Calculated properties

CsTi2Cl7 in P2/c; r²SCAN+U+rVV10 and HSE06; electronic dielectric constant 3.24; phonon contribution to the static permittivity 3.13; refractive index (RI) 1.80; optical anisotropy Δn 0.074; normal-incidence reflectivity from ε∞ 0.082; electronic contribution to the polarizability 26.4 Å³ per formula unit
Cu2ZnGeSe2S2 in Fmm2, #42; DFT-r2SCAN; Zn quadrupolar coupling magnitude 5.43 MHz; highest ν_NQR(Zn) 1.57 MHz; electric field gradient Vzz at Ge -1.11 ×10²¹ V/m²; Ge-site field-gradient asymmetry parameter 0.07; Ge quadrupolar coupling magnitude 5.24 MHz; highest ν_NQR(Ge) 0.874 MHz
CaPb2Br6 in R-3m, #166; r²SCAN with spin–orbit coupling; valence-band spin splitting 0.00 meV; coefficient α of the SOC-induced valence-band spin splitting 0.00 eV Å; spin splitting of the conduction band 0.00 meV; spin-splitting strength α in the conduction band 0.00 eV Å
Ni2(O3)(SO4) in Pmn21, #31; r²SCAN+U; elastic modulus c11 208 GPa; elastic modulus c12 70.7 GPa; elastic modulus c13 59.3 GPa; elastic modulus c22 123 GPa; elastic modulus c23 65.7 GPa; elastic modulus c33 153 GPa
AgNbO3 in Pmc21, #26; DFT-r2SCAN; formation energy -2.1 eV per atom
Ag2MgGeTe4 in I-42m, #121; HSE06 with spin–orbit coupling; intrinsic thermopower at 300 K -572 uV/K; intrinsic thermopower at 600 K -238 uV/K; intrinsic thermopower at 900 K -100 uV/K
Rb2ZrF6 in P-3m1, F 1s core level; DFT-HSE06; VBM-referenced binding energy (BE) 678.80 eV
CaMg2MoN4 in Pmn21, #31; DFT-r2SCAN; elastic modulus c44 49.7 GPa; elastic modulus c55 70.0 GPa; elastic modulus c66 61.9 GPa